First-principles data

Within r2SCAN, Sc6Ni2Si (space group No. 71) is found to have a worst-axis resistivity scaling figure of merit ρ_0 × λ of 44.4 ×10⁻¹⁶ Ω m².

In3GaBi2 (space group No. 26) was studied in r2SCAN+rVV10, where its worst-axis resistivity scaling figure of merit ρ_0 × λ equals 21.0 ×10⁻¹⁶ Ω m².

Within r2SCAN, Zr4PN2 (space group No. 63) is found to have a worst-axis resistivity scaling figure of merit ρ_0 × λ of 28.8 ×10⁻¹⁶ Ω m².

Within r2SCAN, Ho5Au2Bi (space group No. 140) is found to have a worst-axis resistivity scaling figure of merit ρ_0 × λ of 30.5 ×10⁻¹⁶ Ω m².

Sc4CoRh2Au (space group No. 166) was studied in r2SCAN, where its worst-axis resistivity scaling figure of merit ρ_0 × λ equals 25.5 ×10⁻¹⁶ Ω m².

Within r2SCAN, CoZn3 (space group No. 194) is found to have a worst-axis resistivity scaling figure of merit ρ_0 × λ of 28.3 ×10⁻¹⁶ Ω m².

CaIrGaSn (space group C2/m) was studied in r2SCAN, where its worst-axis resistivity scaling figure of merit ρ_0 × λ equals 26.9 ×10⁻¹⁶ Ω m².

Ti2FeIr2CuIn2 (space group No. 115) was studied in r2SCAN, where its worst-axis resistivity scaling figure of merit ρ_0 × λ equals 19.3 ×10⁻¹⁶ Ω m².

NpBeP (space group No. 194) was studied in r2SCAN, where its worst-axis resistivity scaling figure of merit ρ_0 × λ equals 40.3 ×10⁻¹⁶ Ω m².

Within r2SCAN, HfTi4In (space group No. 65) is found to have a worst-axis resistivity scaling figure of merit ρ_0 × λ of 40.0 ×10⁻¹⁶ Ω m².

Ca2Pt6GaB (space group No. 166) was studied in r2SCAN, where its worst-axis resistivity scaling figure of merit ρ_0 × λ equals 17.8 ×10⁻¹⁶ Ω m².

Within r2SCAN, ScSn (space group No. 63) is found to have a worst-axis resistivity scaling figure of merit ρ_0 × λ of 35.2 ×10⁻¹⁶ Ω m².

Within r2SCAN, Sr5ZnGa4 (space group No. 123) is found to have a worst-axis resistivity scaling figure of merit ρ_0 × λ of 22.2 ×10⁻¹⁶ Ω m².

Within r2SCAN, MgZr2Ga2 (space group P4/mbm) is found to have a worst-axis resistivity scaling figure of merit ρ_0 × λ of 42.5 ×10⁻¹⁶ Ω m².

Within r2SCAN, AmZn5 (space group P6/mmm) is found to have a worst-axis resistivity scaling figure of merit ρ_0 × λ of 17.4 ×10⁻¹⁶ Ω m².

MgRh2Si2 (space group I4/mmm) was studied in r2SCAN, where its worst-axis resistivity scaling figure of merit ρ_0 × λ equals 15.6 ×10⁻¹⁶ Ω m².

Within r2SCAN, V12Fe3Ni (space group No. 47) is found to have a worst-axis resistivity scaling figure of merit ρ_0 × λ of 14.6 ×10⁻¹⁶ Ω m² and a degree of spin polarization of the current of 8 %.

HfPtZn2 (space group No. 63) was studied in r2SCAN, where its worst-axis resistivity scaling figure of merit ρ_0 × λ equals 25.4 ×10⁻¹⁶ Ω m².

Sr3Pt8Ga (space group No. 160) was studied in r2SCAN, where its worst-axis resistivity scaling figure of merit ρ_0 × λ equals 25.3 ×10⁻¹⁶ Ω m².

Within r2SCAN, Sr7Al10 (space group No. 166) is found to have a worst-axis resistivity scaling figure of merit ρ_0 × λ of 57.2 ×10⁻¹⁶ Ω m².

Within r2SCAN, NiRh5Zn6 (space group No. 71) is found to have a worst-axis resistivity scaling figure of merit ρ_0 × λ of 11.0 ×10⁻¹⁶ Ω m².

SrMnIn4 (space group No. 63) was studied in r2SCAN, where its worst-axis resistivity scaling figure of merit ρ_0 × λ equals 24.7 ×10⁻¹⁶ Ω m² and its degree of spin polarization of the current equals 19 %.

Within r2SCAN, CaNiIrGe2 (space group No. 119) is found to have a worst-axis resistivity scaling figure of merit ρ_0 × λ of 14.7 ×10⁻¹⁶ Ω m² and a degree of spin polarization of the current of 14 %.

Within r2SCAN, WRh6Pt2 (space group No. 12) is found to have a worst-axis resistivity scaling figure of merit ρ_0 × λ of 9.91 ×10⁻¹⁶ Ω m².